Calculated properties

C₁₉H₁₄F₃N₃ (space group #2) / r2SCAN+rVV10 / Bader volume averaged over C sites: 9.4 Å^3 / Bader volume averaged over H sites: 6.6 Å^3 / Bader volume averaged over N sites: 13.9 Å^3 / Bader volume averaged over F sites: 15.3 Å^3
AgCdInCl₆ (space group #163) / r2SCAN+rVV10 / Bader volume averaged over Ag sites: 19.6 Å^3 / Bader volume averaged over Cd sites: 15.7 Å^3 / Bader volume averaged over In sites: 13.6 Å^3 / Bader volume averaged over Cl sites: 28.4 Å^3
Pt₂AuGa₂ (space group #127) / r2SCAN meta-GGA / Bader volume averaged over Pt sites: 18.7 Å^3 / Bader volume averaged over Au sites: 19.1 Å^3 / Bader volume averaged over Ga sites: 11.0 Å^3
La₆Mg₂FeCo (space group #160) / r2SCAN meta-GGA / Bader volume averaged over La sites: 30.5 Å^3 / Bader volume averaged over Mg sites: 41.7 Å^3 / Bader volume averaged over Fe sites: 20.8 Å^3 / Bader volume averaged over Co sites: 21.9 Å^3
NbRhPd₂ (space group #139) / r2SCAN meta-GGA / Bader volume averaged over Nb sites: 12.6 Å^3 / Bader volume averaged over Rh sites: 16.1 Å^3 / Bader volume averaged over Pd sites: 15.7 Å^3
RbNH₂SO₃ (space group #61) / r2SCAN meta-GGA / Bader volume averaged over Rb sites: 25.8 Å^3 / Bader volume averaged over N sites: 16.3 Å^3 / Bader volume averaged over H sites: 3.0 Å^3 / Bader volume averaged over S sites: 4.0 Å^3 / Bader volume averaged over O sites: 17.4 Å^3
ordered Ba₀.₂₅Sr₀.₇₅In (space group #123) / r2SCAN meta-GGA / Bader volume averaged over Ba sites: 30.7 Å^3 / Bader volume averaged over Sr sites: 22.2 Å^3 / Bader volume averaged over In sites: 45.3 Å^3
Na₂Tl₂Se₃ (space group #12) / r2SCAN+rVV10 / Bader volume averaged over Na sites: 10.4 Å^3 / Bader volume averaged over Tl sites: 31.5 Å^3 / Bader volume averaged over Se sites: 39.3 Å^3